Simulation summary

- Sr5(PO4)3Cl (space group P6_3/m, hexagonal): r2SCAN+rVV10 cell volume V 600.6 Å³, number of atoms in the cell 42, volume per atom 14.30 Å³
- CoRu (space group R-3m, rhombohedral): DFT (PBEsol) cell volume V (hexagonal axes, Z = 3) 71.39 Å³